Simulation summary

At the DFT (r2SCAN) level, Sc₂Ag₃Ge₃ (scandium silver germanide) (space group Pmmn) shows a unit-cell volume (Z = 2) of 293.0 Å³ and a volume per atom of 18.31 Å³.
At the r2SCAN+U level, FeAlO₂ (iron aluminum oxide) (space group R3̄m) shows a unit-cell volume (hexagonal axes) of 123.0 Å³ and a number of atoms in the cell of 12.
At the DFT (PBEsol) level, KAsH (space group P1) shows a unit-cell volume (6 atoms) of 154.6 Å³.
According to r2SCAN+D3(BJ), TiTeSe₂S₂ (space group P1̄) has a unit-cell volume of 282.4 Å³ and a number of atoms in the cell of 12.
At the r2SCAN+U level, Sr₃CaFe₄O₁₂ (strontium calcium iron oxide) (space group Amm2) shows a unit-cell volume (40 atoms) of 450.4 Å³.
According to DFT (r2SCAN), the Dy-Pt-Au compound DyPtAu (space group Cmcm) has a unit-cell volume (12 atoms) of 240.5 Å³.
At the PBE+U level, Ca3RuMnO7 (space group I4mm) shows a unit-cell volume (24 atoms) of 290.4 Å³ and a volume per atom of 12.10 Å³.
According to HSEsol, ICl (space group P2₁/c) has a unit-cell volume (Z = 8) of 586.2 Å³.